First-principles data

formula  space group  case  method  remark  result
PtInGa  P-62m  -  DFT (r2SCAN)  -  absorption cross section per particle volume (C_abs/V) for a small sphere immersed in water, 400 to 700 nm 19 μm²/μm³; absorption cross section per particle volume (C_abs/V) for a small sphere immersed in water, 700 to 1350 nm 2.5 μm²/μm³
HgCdS2  P3m1  -  r²SCAN+rVV10  -  average frequency weighted by the Hg partial VDOS 56 cm-1; average frequency weighted by the Cd partial VDOS 98 cm-1; average frequency weighted by the S partial VDOS 245 cm-1
YNiBC  P4/nmm  -  DFT (r2SCAN)  -  N(E_F) 0.17 per eV per atom
CaC2-type BaO2  -  p-type transport  HSE06 + spin-orbit coupling  -  highest power factor normalised by the relaxation time at room temperature 24 ×10¹⁰ W/(m K² s); highest power factor normalised by the relaxation time at 600 K 64 ×10¹⁰ W/(m K² s); highest power factor normalised by the relaxation time at 900 K 93 ×10¹⁰ W/(m K² s)
K2SmP2S7  C2  -  r²SCAN+rVV10 and r²SCAN  signs depend on the cell's orientation  piezoelectric coefficient e34 0.00 C/m2; piezoelectric coefficient e36 0.02 C/m2
CoNiPt6  P4/mmm  -  DFT (r2SCAN)  -  interband ε_2 averaged over 800–2500 nm 64
Ca3Cu3Ga8  C2/m  -  DFT (r2SCAN)  -  optical dielectric constant (real part, 633 nm) -14; ε″(633 nm) 23
Pd3In7  Im-3m  -  r²SCAN+rVV10  -  DFT (r2SCAN+rVV10) work of adhesion to the aluminum (111) surface 1.60 J/m²
Sc5As3  Pnma  -  DFT (r2SCAN)  -  magnetic moment 0.00 μB/atom
Co5Al4Si  P4/mmm  -  DFT (r2SCAN)  -  magnetic moment 0.17 μB/atom
Cs2Ag2PuTe4  C2/m  -  r²SCAN+rVV10  -  theoretical smallest direct band-gap energy E_g,dir 0.19 eV; theoretical band gap with SOC 0.16 eV
CsLiCN2  P2/c  Li vacancy defect, in the growth that favours it most  r²SCAN with HSE06 band edges  further charges may be stable  formation energy in the +1 charge state with the Fermi level at the valence band maximum 3.03 eV; formation energy in the 0 charge state with the Fermi level at the valence band maximum 2.30 eV; formation energy in the -1 charge state with the Fermi level at the valence band maximum 3.17 eV